First-principles data

r2SCAN+rVV10 run on CuAlCr2Te4 (I-4) finished: total spin moment = 8.0 μB per formula unit
r²SCAN run on Ti4SiN3 (R-3m) finished: total spin moment = 0.00 μB per formula unit
r2SCAN+U run on Na3CoO3 (P-1) finished: total spin moment = 0.00 μB per formula unit
r²SCAN run on LiHoO2 (I41/amd) (remark: 4f moments left out) finished: total spin moment = 0.00 μB per formula unit
r²SCAN run on Ag3SnTe3 (P21/c) finished: total spin moment = 0.00 μB per formula unit
r²SCAN run on Li2BeB (R3m) finished: total spin moment = 0.00 μB per formula unit
r2SCAN+U run on Sr2LaV3O9 (C2/m) finished: total spin moment = 0.00 μB per formula unit
WC run on Ce2AuO4 (I4/mmm) (remark: another spin order may be lower) finished: total spin moment = 1.59 μB per formula unit
r2SCAN+rVV10 run on SrAu4Zn2 (I4/mmm) finished: total spin moment = 0.00 μB per formula unit
r²SCAN run on Rh4Zn2Ga3 (I4/mmm) finished: total spin moment = 0.00 μB per formula unit
r2SCAN+rVV10 run on CaMgTeSe (P21/m) finished: total spin moment = 0.00 μB per formula unit
r²SCAN run on SrNdCuS3 (Pnma) (remark: 4f moments left out) finished: total spin moment = 0.00 μB per formula unit
r²SCAN run on Li3DyCuAg3 (P4mm) (remark: 4f moments left out) finished: total spin moment = 0.00 μB per formula unit
PBE run on RuIr2Co3 (P3m1) (remark: another spin order may be lower) finished: total spin moment = 4.86 μB per formula unit
r2SCAN+U run on BaSrNiPoO6 (F-43m) finished: total spin moment = 0.00 μB per formula unit
r2SCAN+U run on Na4NiO4 (P-1) finished: total spin moment = 2.00 μB per formula unit
r²SCAN run on Li3Mg4Al3 (P63/mmc) finished: total spin moment = 0.00 μB per formula unit
r²SCAN run on Ba4ScRh5 (Cmmm) (remark: the magnetic order is undecided) finished: total spin moment = 0.46 μB per formula unit
r2SCAN+rVV10 run on In3Se4 (I-42m) finished: total spin moment = 0.00 μB per formula unit
PBEsol run on MgVCl6 (R-3) (remark: another spin order may be lower) finished: total spin moment = 1.00 μB per formula unit
r2SCAN+rVV10 run on ilmenite-type MnNiO3 finished: total spin moment = 1.0 μB per formula unit
r²SCAN run on Zr2Mn3Ni (P63/mmc) finished: total spin moment = 7.82 μB per formula unit
PBEsol+SOC run on FeCoSn4 (I422) (remark: other calculations of this phase find no net moment) finished: total spin moment = 0.79 μB per formula unit
r²SCAN run on NiCoO4 (P2/m) finished: total spin moment = 0.00 μB per formula unit
r2SCAN+rVV10 run on Cu3PS4 (Pmn21) finished: total spin moment = 0.00 μB per formula unit
r2SCAN+rVV10 run on VMoTe4 (P-6m2) finished: total spin moment = 1.00 μB per formula unit
r²SCAN run on Sr2MgTeO6 (I4/m) finished: total spin moment = 0.00 μB per formula unit
vdW-DF3-opt2 run on NaSnP (P63mc) finished: total spin moment = 0.00 μB per formula unit
r2SCAN+rVV10 run on Hg2I2ClF (Cm) finished: total spin moment = 0.00 μB per formula unit
r2SCANh run on TiSb12O20 (I23) finished: total spin moment = 0.00 μB per formula unit
r²SCAN run on Ti2Se3 (R-3) finished: total spin moment = 0.00 μB per formula unit
rev-vdW-DF2 run on TiTa2AlCo8 (P3m1) (remark: another spin order may be lower) finished: total spin moment = 2.94 μB per formula unit